Computed values

formula	space group	case	theory	remark	result
hexagonal tantalum sulfide (Ta3S4)	P6_3/m, no. 176	-	r²SCAN	-	frequency-pressure slope of the highest phonon mode 3.7 cm-1/GPa; Grüneisen parameter of the highest-frequency mode 0.90; γ_min for phonon modes with ω ≥ 50 cm-1 0.3; bulk modulus of elasticity 95 GPa
orthorhombic ErCmS3	Cmcm, no. 63	-	r²SCAN shifted to the HSE06 gap	4f levels left out	calculated offset of the absorption onset above the band gap 1.00 eV; threshold energy for direct absorption of 10 per micrometer 3.15 eV; α_dir(589 nm) 0.032 per μm; photovoltaic efficiency limit of a 0.5 μm film from direct optical transitions 7.4 %
monoclinic ordered Hf0.5Zr0.5WC2	P2/m, no. 10	-	HISS	-	volume per atom 11.1 Å³/atom
tetragonal ZrOS	P4/nmm, no. 129	electron carriers	HSE06 + spin-orbit coupling	-	Seebeck coefficient (1e+18 cm⁻³ doping, 900 K) -527 μV/K; Seebeck coefficient (1e+19 cm⁻³ doping, 900 K) -330 μV/K; Seebeck coefficient (1e+20 cm⁻³ doping, 900 K) -149 μV/K
rhombohedral KAsSeTe	R3m, no. 160	-	rVV10	-	volume per atom 30.2 Å³/atom
orthorhombic Sr4Ca3 intermetallic	Immm, no. 71	-	r²SCAN	-	11 component of the elastic stiffness tensor in Voigt notation 22.0 GPa; 12 component of the elastic stiffness tensor in Voigt notation 10.8 GPa; 13 component of the elastic stiffness tensor in Voigt notation 11.8 GPa; 22 component of the elastic stiffness tensor in Voigt notation 15.6 GPa; 23 component of the elastic stiffness tensor in Voigt notation 15.7 GPa; 33 component of the elastic stiffness tensor in Voigt notation 17.1 GPa
monoclinic AsFCl2	Cm, no. 8	P = 6 GPa	SevenNet-0+D3(BJ) (machine-learned potential)	doubtful: it relaxed to a cell whose proportions differ from the given one's by over 8%; without LO-TO splitting	top zone-centre optical mode 489 cm^-1
tetragonal Ba3CaPt intermetallic	P4_1, no. 76	-	r²SCAN	-	principal EFG component Vzz at the Ca site -2.17 ×10²¹ V/m²; calcium electric field gradient (EFG) asymmetry parameter 0.29; Ca quadrupolar coupling constant CQ (absolute value) 2.14 MHz; highest Ca NQR frequency 0.455 MHz
monoclinic copper aluminum selenide (CuAl5Se8)	C2, no. 5	-	r²SCAN	-	formation energy from the elements -0.94 eV/atom
tetragonal CaNiAl6 intermetallic	P4/mmm, no. 123	-	r²SCAN	-	plasma frequency 5.22 eV; Fermi-surface rms average of vF 7.65 ×10⁵ m/s; product of electrical resistivity ρ and carrier mean free path λ 15.0 ×10⁻¹⁶ Ω m²; smallest principal plasma frequency 4.60 eV; ωp,max 5.51 eV; ρλ product along the best axis 14.0 ×10⁻¹⁶ Ω m²
monoclinic Gd3CsCCl6	C2/m, no. 12	-	r²SCAN+rVV10	-	magnetic moment per atom 0.00 Bohr magnetons per atom
Hf2ON2	P1	-	HSE	-	calculated minimum direct energy gap 3.28 eV; calculated SOC-corrected band gap 3.26 eV; calculated minimum vertical band gap in the presence of SOC 3.28 eV
Ti3Al (0001) grown on cubic GeTe (100)	-	-	r²SCAN+rVV10	this method failed a lab check: work of separation	ideal work of separation 2.58 J m⁻²
tetragonal CuZrGeAs	P4/nmm, no. 129	(112) slab	r²SCAN	-	work function 4.40 eV
orthorhombic Y2Mg3Al2 intermetallic	Cmmm, no. 65	-	r²SCAN	-	volume-normalized absorption cross section of a small nanosphere in water (400–700 nm) 18 μm²/μm³; volume-normalized absorption cross section of a small nanosphere in water (700–1350 nm) 3.4 μm²/μm³
trigonal potassium lithium cadmium telluride (KLiCdTe2)	P3m1, no. 156	-	r²SCAN	-	effective mass of electrons 0.16 m_0
tetragonal MgPt5Ag2 intermetallic	I4/mmm, no. 139	-	r²SCAN	-	real relative permittivity (n² − k²) at 633 nm -12; imaginary dielectric function ε2(633 nm) 26
CuYSn	P63mc	-	AM05	-	calculated band-gap energy 0.00 eV
tetragonal ZrTiCu intermetallic	I4mm, no. 107	-	r²SCAN	-	volume per atom 17.2 Å³/atom
LaMg9Rh3	C2/m	-	r²SCAN	-	5d orbital population per La atom (occupied states) 2.9; centroid of the occupied La 5d PDOS (EF = 0) -1.65 eV; 4f orbital population per La atom (occupied states) 0.1; centroid of the occupied La 4f PDOS (EF = 0) -1.42 eV; 4d orbital population per Rh atom (occupied states) 8.9; centroid of the occupied Rh 4d PDOS (EF = 0) -1.99 eV
monoclinic yttrium copper oxide (Y2Cu2O5)	C2/m, no. 12	-	r²SCAN	-	Pugh's ratio B/G 2.32; longitudinal speed of sound 6.25 km/s; speed of sound (transverse waves) 3.27 km/s; average sound speed v_avg 3.66 km/s; θD 474 K; minimum lattice thermal conductivity 1.3 W/(m·K)
Ba6PdPtIn	P312	-	r²SCAN	-	visible transmittance T_vis at a film thickness of 10 nm 56 %; width of the hyperbolic frequency range 0.00 eV; average interband ε₂ between 800 and 2500 nm 25
rhombohedral barium nickel oxide (Ba3NiO4)	R-3c, no. 167	(0001)-plane biaxial strain: +1%, cell clamped out of plane	r²SCAN	-	magnetic moment per atom 0.25 Bohr magnetons per atom
orthorhombic potassium titanium oxide (K2TiO3)	Cmcm, no. 63	XPS Ti 2p signal, reference: titanium, in space group 194	r²SCAN	-	core-level binding energy referenced to the VBM 454.67 eV; core-level binding energy shift 0.87 eV; initial-state contribution to the core-level shift -1.59 eV; core-level shift due to final-state effects 2.46 eV